First-principles data

| Formula | Space group | System | Method | Remark | Result | experiment |
|---|---|---|---|---|---|---|
| AlInMnTe4 | I-4 | (100) face, terminated by a half layer of Te over MnInAl, from the bulk band edges | HSE06 | - | surface electron affinity 4.4 eV | - |
| InLaOSe2 | P4/nmm | (101) face, t_film = 7.8 Å | N12 | - | surface electron affinity 2.6 eV | - |
| CrNiNa2F7 | Imma | (011) face, terminated by 2 F (out of 3 F) over F, from the bulk band edges | HSE06 | - | surface electron affinity 2.9 eV | - |
| arsenopyrite-type FeAsSe | - | (010) face, t_film = 11.6 Å | r²SCAN+rVV10 | - | surface electron affinity 4.7 eV | - |
| CCTO (calcium copper titanium oxide) | - | (110) face, terminated by 2 O over O, from the bulk band edges | HSE06 | - | surface electron affinity 4.2 eV | - |
| PrMoO4Br | P-1 | (100) surface, ending in O over O and Br, from the bulk band edges | r²SCAN | 4f levels left out | surface electron affinity 5.1 eV | - |
| MnSr2O3F | P4/nmm | (100) face, t_film = 3.8 Å | r²SCAN | not the ground state | surface electron affinity 3.4 eV | - |
| ordered AgTe0.5S1.5 | Cmc21 | (100) face, terminated by S over Ag, from the bulk band edges | r²SCAN+rVV10 | - | surface electron affinity 4.0 eV | - |
| InZnAsTe | R3m | (01-18) face, terminated by InAs over ZnTe, from the bulk band edges | r²SCAN+rVV10 | - | surface electron affinity 4.4 eV | - |
| titanite-type TaAlCaO5 | - | (110) face, terminated by O over Ca, from the bulk band edges | HSE06 | - | surface electron affinity 2.2 eV | - |
| magnesium metaborate (MgB2O4) | C2/c | (110) face, terminated by O over B, from the bulk band edges | r²SCAN | - | surface electron affinity 0.2 eV | - |
| Ag2ClBr | Fmm2 | (110) surface, 8.1 Å film | TASK | - | surface electron affinity 2.5 eV | - |
| AcFBrI | - | two-dimensional crystal | HSE06 | doubtful | electron affinity 2.7 eV | - |
| RuCaO4 | Pbcn | (001) face, terminated by O over O and CaRu, from the bulk band edges | r²SCAN | - | surface electron affinity 5.5 eV | - |
| CuMgSe2O8 | P21/c | (10-2) face, terminated by O over a half layer of Cu and O, from the bulk band edges | HSE06 | - | surface electron affinity 5.2 eV | - |
| PtNiSr3O6 | R-3c | (01-12) face, terminated by O over Sr, from the bulk band edges | r²SCAN+U | - | surface electron affinity 2.1 eV | - |
| SbN2F5 | Immm | (011) face, terminated by F over F and SbF, from the bulk band edges | HSE06 | - | surface electron affinity 5.5 eV | - |
| AlY3O6 | Cmc21 | (010) face, terminated by 2 O over O, from the bulk band edges | HSE06 | - | surface electron affinity 1.9 eV | - |
| Al2CuAgTe4 | I-42m | (100) face, t_film = 15.2 Å | r²SCAN | - | surface electron affinity 4.4 eV | - |
| Ga6Ca5O14 | Cmc21 | (100) face, terminated by CaGa2O4 over 2 O, from the bulk band edges | HSE06 | - | surface electron affinity 2.9 eV | - |
| BaAl4O7 | Pmn21 | (100) surface, ending in Al over 2 O, from the bulk band edges | HSE06 | - | surface electron affinity 1.9 eV | - |
| AlPO4-31 | R-3 | (11-20) surface, ending in O over AlPO, from the bulk band edges | r²SCAN | - | surface electron affinity 2.2 eV | - |
| C6H7BrN2O3Pb | P21/c | (001) face, terminated by H over 2 H (out of H2N), N (out of H2N), C and C, from the bulk band edges | HSE06 | - | surface electron affinity 3.1 eV | - |
| ZnS | P63mc | (10-10) surface, ending in Zn5S5 over Zn6S6, from the bulk band edges | HSE06 | - | surface electron affinity 3.6 eV | ZnS (phase not stated): surface electron affinity = 3.9 eV (300 K) |
| TlBaAs | P3m1 | (11-20) face, t_film = 9.2 Å | r²SCAN | - | surface electron affinity 2.6 eV | - |
| Mg2CaAsSb | P3m1 | (11-20) face, t_film = 9.0 Å | LDA | - | surface electron affinity 3.5 eV | - |
| Ga3AlSb4 | P-43m | (210) surface, ending in half a plane of Sb over 2 Ga, from the bulk band edges | HSE06 | - | surface electron affinity 3.7 eV | - |
| ZrP2S6 | P42/m | (100) face, terminated by P over 2 S, from the bulk band edges | HSE06 | - | surface electron affinity 4.2 eV | - |
| ordered ZrSe1.5Te0.5 | - | two-dimensional crystal | HISS+SOC | - | electron affinity 4.9 eV | - |
| BiMnBaF | P4/nmm | (100) face, terminated by BiMnBaF over BiMnBaF, from the bulk band edges | r²SCAN+rVV10 | - | surface electron affinity 2.4 eV | - |
| Cd2RaP2 | P-3m1 | (11-20) face, t_film = 11.0 Å | GGA-PBEsol | - | surface electron affinity 3.4 eV | - |
| In2CuAgS4 | I-4 | (101) face, terminated by Cu over S, from the bulk band edges | r²SCAN | - | surface electron affinity 5.1 eV | - |